Calculated properties

formula	symmetry	system	theory	remark	result
VMo2Se2S4	P3m1	-	r2SCAN+rVV10	-	energy above the hull (EAH) 29 meV atom⁻¹; E_coh per atom 4.77 eV atom⁻¹; density 5.05 g/cm^3
LiTl2ScCl6	Fm-3m	-	r2SCAN+rVV10	-	occupation n_6s per Tl atom 2.0; occupied Tl 6s band center relative to the valence band maximum -2.55 eV; occupation n_6p per Tl atom 0.6; occupation n_3d per Sc atom 1.5; occupation n_3p per Cl atom 5.5; occupied Cl 3p band center relative to the valence band maximum -1.41 eV
Si0.29Bi0.2Ti0.2Te0.31Ox glass	-	-	r2SCAN with HSE06's shift	a learned potential made the glass	calculated Eg (Tauc) 3.863 eV; refractive index at 633 nm 2.006
beta-BaAlF5	-	fluorine interstitial (F_i), at the chemical potential limit most favorable to the defect	r2SCAN with HSE06 band edges	-	formation energy in the +1 charge state with the Fermi level at the valence band maximum 0.82 eV; formation energy in the 0 charge state with the Fermi level at the valence band maximum 1.90 eV; formation energy in the -1 charge state with the Fermi level at the valence band maximum 4.70 eV
Co8Ir	I4/mmm	-	r2SCAN meta-GGA	-	unscreened Drude plasma frequency ħω_p 6.49 eV; lowest bare plasma energy over all polarisations 6.41 eV; plasmonic quality factor −ε1/ε2 at 633 nm 0.34; αs (opaque sample) 31 %; visible light transmittance of a 10 nm film 19 %; absorptive part ε2 of the interband dielectric function averaged from 800 to 2500 nm 39
LaPdCu	C2/m	-	r2SCAN meta-GGA	-	lightness (L*) 75; CIELAB a* -1; CIE b* 1; CIELAB chroma C* 2
KRaCl3	R-3	-	r2SCAN meta-GGA	-	r2SCAN band gap without spin-orbit coupling 5.53 eV
Zr2Ni2AlSb	I-42d	-	r2SCAN meta-GGA	-	refractive index n⊥ for polarisation normal to c 4.486; refractive index for light polarized along the c axis 4.495
Rb2ErTmSe4	P2/m	-	HSE06 hybrid DFT	4f levels left out	calculated smallest valence-to-conduction band separation at the same k-point 2.74 eV
YPt3B	P4mm	-	r2SCAN meta-GGA	-	average QTAIM charge of Y 1.91 e; average QTAIM charge of Pt -0.76 e; average QTAIM charge of B 0.37 e
Zr8CoPd8Pb7Bi	R3m	double counting: fixed, bands: r2scan, kelvin: 600	r2SCAN+DMFT at 600 K with a fixed double counting	-	spectral weight on magnetic ions normalised to the total at the poorer edge of the DMFT energy gap, assigned 0 if there is no gap or a broad band sets it 0.00 %
Ag6RhF12	R-3	-	r2SCAN meta-GGA	-	average phonon frequency of the Ag atoms 107 cm⁻¹; average phonon frequency of the Rh atoms 262 cm⁻¹; average phonon frequency of the F atoms 241 cm⁻¹
BaC4O4	I4/mcm	-	r2SCAN+rVV10	-	net magnetic moment μ 0.00 μB/atom
Pm-3m PrCd(110) on P63/mmc K3Sb(10-10)	-	-	r2SCAN+rVV10	-	shortest nearest-neighbor distance across the interface 3.18 Å; interface dipole 1.94 eV
LiHgPO4	P-42_1m	p-type conduction	r2SCAN + spin-orbit coupling	-	absolute Seebeck coefficient S(T = 900 K) at doping level N = 1e+18 cm⁻³ 816 μV K⁻¹; absolute Seebeck coefficient S(T = 900 K) at doping level N = 1e+19 cm⁻³ 617 μV K⁻¹; absolute Seebeck coefficient S(T = 900 K) at doping level N = 1e+20 cm⁻³ 419 μV K⁻¹; absolute Seebeck coefficient S(T = 900 K) at doping level N = 1e+21 cm⁻³ 220 μV K⁻¹
Cu2SnP	Pmmn	-	r2SCAN meta-GGA	-	formation energy 0.02 eV atom⁻¹